Calculated properties

YCoBC [P4/nmm, tetragonal] / r2SCAN / highest magnetic moment on any atom: 1.27 μB / saturation magnetization: 0.00 T / absolute spin polarisation at the Fermi level: 0.0 % / energetic preference for ferromagnetism over the lowest-lying alternative ordering: -14.4 meV per magnetic atom
TlNiCo3O8 [C2/m] / r2SCAN+U / highest magnetic moment on any atom: 1.08 μB / saturation magnetization: 0.00 T
silver manganese fluoride (AgMnF3) [R3m, rhombohedral] / r2SCAN+U / highest magnetic moment on any atom: 4.06 μB / saturation magnetization: 0.00 T / energetic preference for ferromagnetism over the lowest-lying alternative ordering: -16 meV per magnetic atom
nickel beryllium germanide (Ni4Be3Ge) [P4/mmm, tetragonal] / r2SCAN / highest magnetic moment on any atom: 0.09 μB / saturation magnetization: 0.03 T / absolute spin polarisation at the Fermi level: 4 %
HfMnSb2 [P-3m1] / r2SCAN / highest magnetic moment on any atom: 4.07 μB / saturation magnetization: 0.53 T / absolute spin polarisation at the Fermi level: 9 % / energetic preference for ferromagnetism over the lowest-lying alternative ordering: 18 meV per magnetic atom
manganese nickel aluminum silicide (Mn2Ni4AlSi) [R-3m, rhombohedral] / r2SCAN / highest magnetic moment on any atom: 3.59 μB / saturation magnetization: 1.12 T / absolute spin polarisation at the Fermi level: 37 % / energetic preference for ferromagnetism over the lowest-lying alternative ordering: 87 meV per magnetic atom
KMnTe2 [I-4m2] / r2SCAN+rVV10 / highest magnetic moment on any atom: 4.12 μB / saturation magnetization: 0.36 T / absolute spin polarisation at the Fermi level: 100 % / energetic preference for ferromagnetism over the lowest-lying alternative ordering: 29.6 meV per magnetic atom
Ca2MnOsO6 [P21/m] / r2SCAN / highest magnetic moment on any atom: 3.16 μB / absolute spin polarisation at the Fermi level: 0.0 %